Computed values

SevenNet-0 (machine-learned potential) run on PdGaO2 in P6_3/mmc finished: Hill-averaged shear modulus GH = 61.95 GPa, Young's modulus (Voigt–Reuss–Hill average) = 165.7 GPa, elastic tensor component C11 = 235.5 GPa, elastic tensor component C12 = 112.5 GPa, elastic tensor component C13 = 106.5 GPa, elastic tensor component C33 = 470.2 GPa
MACE-MPA-0 (machine-learned potential) run on LaMnCuP2 in F222 finished: Hill-averaged shear modulus GH = 41.61 GPa, Young's modulus (Voigt–Reuss–Hill average) = 106.6 GPa, ν_VRH = 0.281, aggregate compressional wave velocity VP = 4.630 km s⁻¹, S-wave velocity of the polycrystalline material = 2.557 km s⁻¹, θD^el = 332.1 K
r2SCAN run on TiSi3O8 in C2/m finished: Hill-averaged shear modulus GH = 185.9 GPa, Young's modulus (Voigt–Reuss–Hill average) = 459.6 GPa, ν_VRH = 0.236, aggregate compressional wave velocity VP = 11.23 km s⁻¹, S-wave velocity of the polycrystalline material = 6.599 km s⁻¹
SevenNet-l3i5 (machine-learned potential) run on SnIrF6 in R-3 finished: Hill-averaged shear modulus GH = 8.55 GPa, Young's modulus (Voigt–Reuss–Hill average) = 21.09 GPa, elastic tensor component C11 = 20.90 GPa, elastic tensor component C12 = 1.58 GPa, elastic tensor component C13 = 14.55 GPa, elastic tensor component C33 = 37.41 GPa
MACE-MPA-0 (machine-learned potential) run on half-Heusler ZrPdPb finished: Hill-averaged shear modulus GH = 39.32 GPa, Young's modulus (Voigt–Reuss–Hill average) = 104.6 GPa, elastic tensor component C11 = 139.8 GPa, elastic tensor component C12 = 83.74 GPa, elastic tensor component C44 = 49.31 GPa, ν_VRH = 0.330
PET-OMat-S (machine-learned potential) run on Hf3PtZn2 in P-3m1 finished: Hill-averaged shear modulus GH = 26.46 GPa, Young's modulus (Voigt–Reuss–Hill average) = 74.37 GPa, elastic tensor component C11 = 187.1 GPa, elastic tensor component C12 = 115.6 GPa, elastic tensor component C13 = 91.08 GPa, elastic tensor component C33 = 209.8 GPa
PET-OMat-S+D3(BJ) (machine-learned potential) run on Li2AcBSe2S2 in Fmm2 finished: Hill-averaged shear modulus GH = 30.42 GPa, Young's modulus (Voigt–Reuss–Hill average) = 78.53 GPa, maximum zone-centre vibrational frequency of the computational cell = 658.0 cm^-1, mixing energy relative to Li2AcBS4 and Li2AcBSe4 in the I-42m structure = 0.020 meV/atom, ν_VRH = 0.291, aggregate compressional wave velocity VP = 4.492 km s⁻¹
r2SCAN run on Hg2Mg4SeTe5 in P3m1 finished: Hill-averaged shear modulus GH = 14.22 GPa, Young's modulus (Voigt–Reuss–Hill average) = 38.15 GPa, elastic tensor component C11 = 63.30 GPa, elastic tensor component C12 = 30.74 GPa, elastic tensor component C13 = 26.29 GPa
PBEsol+D3(BJ) run on Sr2AgBi in Fm-3m finished: Hill-averaged shear modulus GH = 26.97 GPa, Young's modulus (Voigt–Reuss–Hill average) = 66.53 GPa, elastic tensor component C11 = 72.49 GPa, elastic tensor component C12 = 26.13 GPa, elastic tensor component C44 = 29.84 GPa, ν_VRH = 0.233
SevenNet-l3i5 (machine-learned potential) run on Zr3Rh2PdAl3 in P-62m finished: Hill-averaged shear modulus GH = 23.37 GPa, Young's modulus (Voigt–Reuss–Hill average) = 66.33 GPa, elastic tensor component C11 = 191.6 GPa, elastic tensor component C12 = 145.0 GPa, elastic tensor component C13 = 125.9 GPa, elastic tensor component C33 = 129.3 GPa
PET-OMAD-S (machine-learned potential) run on In4AsSb3 in P-4m2 finished: Hill-averaged shear modulus GH = 20.34 GPa, Young's modulus (Voigt–Reuss–Hill average) = 52.77 GPa, elastic tensor component C11 = 74.70 GPa, elastic tensor component C12 = 18.48 GPa, elastic tensor component C13 = 35.87 GPa, elastic tensor component C33 = 60.34 GPa
PBEsol run on UCu2P2O10 in C2/m finished: Hill-averaged shear modulus GH = 32.08 GPa, Young's modulus (Voigt–Reuss–Hill average) = 85.00 GPa, largest atomic spin magnetic moment = 0.611 μB, ν_VRH = 0.325, aggregate compressional wave velocity VP = 4.989 km s⁻¹, S-wave velocity of the polycrystalline material = 2.541 km s⁻¹
PET-OMat-S (machine-learned potential) run on TiAuZnGa in Pmmm finished: Hill-averaged shear modulus GH = 44.22 GPa, Young's modulus (Voigt–Reuss–Hill average) = 117.4 GPa, ν_VRH = 0.328, aggregate compressional wave velocity VP = 4.197 km s⁻¹, S-wave velocity of the polycrystalline material = 2.124 km s⁻¹, θD^el = 280.8 K
MACE-MPA-0 (machine-learned potential) run on Pd3InSn2 in P6/mmm, lattice fixed to that of Ni3InSn2 finished: Hill-averaged shear modulus GH = 84.09 GPa, Young's modulus (Voigt–Reuss–Hill average) = 226.7 GPa, elastic tensor component C11 = 388.5 GPa, elastic tensor component C12 = 214.1 GPa, elastic tensor component C13 = 157.6 GPa, elastic tensor component C33 = 399.2 GPa
PET-OMat-S (machine-learned potential) run on In3GaAsSb3 in Pm finished: Hill-averaged shear modulus GH = 19.90 GPa, Young's modulus (Voigt–Reuss–Hill average) = 51.62 GPa, ν_VRH = 0.297, calculated Vickers hardness (empirical relation) = 3.005 GPa, aggregate compressional wave velocity VP = 3.590 km s⁻¹, S-wave velocity of the polycrystalline material = 1.930 km s⁻¹
EAM (force field) run on Co2NiAl2 in R3m finished: Hill-averaged shear modulus GH = 40.41 GPa, Young's modulus (Voigt–Reuss–Hill average) = 110.4 GPa, elastic tensor component C11 = 223.1 GPa, elastic tensor component C12 = 107.9 GPa, elastic tensor component C13 = 82.46 GPa, elastic tensor component C33 = 238.9 GPa